Simulation summary

Compound & Symmetry & Theory & Result \\
\hline
trigonal PtNaTeO₆ & P3̄1c, no. 163 & r²SCAN & modulus of the Pt atomic spin moment with SO coupling 0.24 Bohr magnetons; net spin moment with SOC 0.83 μB per formula unit \\
Co$_2$Ru$_2$Ir$_5$ & #2 & r²SCAN & modulus of the Co atomic spin moment with SO coupling 1.76 Bohr magnetons \\
CsBiCuBr$_6$ & #1 & r2SCAN+U+rVV10 & modulus of the Cu atomic spin moment with SO coupling 0.46 Bohr magnetons; net spin moment with SOC 0.99 μB per formula unit \\
cubic Mn-I boracite (Mn$_3$B$_7$O$_{13}$I) & - & r2SCAN+U & modulus of the Mn atomic spin moment with SO coupling 4.21 Bohr magnetons \\
MnCmGe$_2$O$_7$ & #67 & r2SCAN+U & modulus of the Mn atomic spin moment with SO coupling 3.34 Bohr magnetons; Cm spin moment magnitude (with SOC) 6.30 Bohr magnetons \\
CsCuAmS$_3$ & #63 & r2SCAN+rVV10 & modulus of the Cu atomic spin moment with SO coupling 0.21 Bohr magnetons; modulus of the Am atomic spin moment with SO coupling 5.32 Bohr magnetons; modulus of the S atomic spin moment with SO coupling 0.15 Bohr magnetons; net spin moment with SOC 4.86 μB per formula unit \\
Na$_3$Pu$_3$SnS$_8$ & #166 & r²SCAN & modulus of the Pu atomic spin moment with SO coupling 4.51 Bohr magnetons; net spin moment with SOC 14.42 μB per formula unit \\
Ba2AlSnS5 & Cmc21 & r2SCAN+rVV10 & modulus of the Sn atomic spin moment with SO coupling 0.16 Bohr magnetons \\
CaAc2VO6 & P21/c & r2SCAN+U & modulus of the V atomic spin moment with SO coupling 0.78 Bohr magnetons \\
NpSe$_4$Br$_6$ & #2 & r2SCAN+rVV10 & modulus of the Np atomic spin moment with SO coupling 2.80 Bohr magnetons; net spin moment with SOC 2.88 μB per formula unit \\
Co$_2$RhIr$_2$ & #164 & r²SCAN & modulus of the Co atomic spin moment with SO coupling 2.01 Bohr magnetons; modulus of the Rh atomic spin moment with SO coupling 0.27 Bohr magnetons; net spin moment with SOC 3.67 μB per formula unit \\
NiNpSn2O8 & Cmmm & r2SCAN+U & modulus of the Ni atomic spin moment with SO coupling 1.72 Bohr magnetons; modulus of the Np atomic spin moment with SO coupling 0.95 Bohr magnetons \\
LiYPaSe$_4$ & #74 & r2SCAN+rVV10 & modulus of the Pa atomic spin moment with SO coupling 0.88 Bohr magnetons \\
NiPd2Pt & P4/mmm & r²SCAN & modulus of the Ni atomic spin moment with SO coupling 0.98 Bohr magnetons; modulus of the Pd atomic spin moment with SO coupling 0.28 Bohr magnetons; modulus of the Pt atomic spin moment with SO coupling 0.33 Bohr magnetons; net spin moment with SOC 1.75 μB per formula unit \\
CsLiCrTe$_3$ & #11 & r2SCAN+rVV10 & modulus of the Cr atomic spin moment with SO coupling 3.08 Bohr magnetons; modulus of the Te atomic spin moment with SO coupling 0.14 Bohr magnetons; net spin moment with SOC 2.59 μB per formula unit \\
K$_2$LuIrO$_6$ & #225 & r²SCAN & modulus of the Ir atomic spin moment with SO coupling 0.55 Bohr magnetons \\
Fr$_2$VI$_5$ & #42 & r2SCAN+U+rVV10 & modulus of the V atomic spin moment with SO coupling 2.00 Bohr magnetons \\
Cs2NpO2Br4 & C2/m & r2SCAN+rVV10 & modulus of the Np atomic spin moment with SO coupling 0.77 Bohr magnetons \\
Rb2TlCrBr6 & P21/c & r2SCAN+U+rVV10 & modulus of the Cr atomic spin moment with SO coupling 2.95 Bohr magnetons \\
Rb$_4$PaU$_3$S$_8$ & #166 & r2SCAN+rVV10 & modulus of the Pa atomic spin moment with SO coupling 1.05 Bohr magnetons; modulus of the U atomic spin moment with SO coupling 2.38 Bohr magnetons \\
Gd2W3O12 & C2/c & r²SCAN & modulus of the Gd atomic spin moment with SO coupling 6.85 Bohr magnetons; net spin moment with SOC 13.95 μB per formula unit \\
W$_3$Cr$_5$ & #38 & r²SCAN & modulus of the W atomic spin moment with SO coupling 0.55 Bohr magnetons; net spin moment with SOC 0.13 μB per formula unit \\
WCoNi$_2$ & #119 & r²SCAN & modulus of the Co atomic spin moment with SO coupling 1.01 Bohr magnetons \\
triclinic PuRbSiSe₄ & P1̄, no. 2 & r2SCAN+rVV10 & modulus of the Pu atomic spin moment with SO coupling 4.68 Bohr magnetons; net spin moment with SOC 4.85 μB per formula unit \\